First-principles data

formula; space group; theory; 300 K effective density of valence-band states NV [per cm³]; energy offset ΔE to the next same-spin valence band [eV]; splitting between the highest spin-up and highest spin-down valence states [eV]
Cd2NiPaO6; C2/m; r²SCAN+U; 2.7e+19; 0.80; 0.60
RaLa3Ni2O8; Amm2; r²SCAN+U; 9.8e+19; 0.07; 0.42
barium gadolinium niobate double perovskite; I4/m; r2SCAN meta-GGA; 1.1e+20; 0.00; 0.15
ZnCrSiO5; P-1; r²SCAN+U; 1.3e+20; 0.07; 0.58
Tl2HgNpI6; R3; r²SCAN+rVV10; 2.1e+19; 0.14; 0.12
SrCo(SeO4)2; R-3; r²SCAN+U; 7e+20; 0.09; 0.32
Ce2PuTaN6; P21/c; r2SCAN meta-GGA; 3.2e+20; 0.00; 0.47
CeNiUO6; P-31c; r²SCAN+U; 7.7e+20; 0.00; 0.22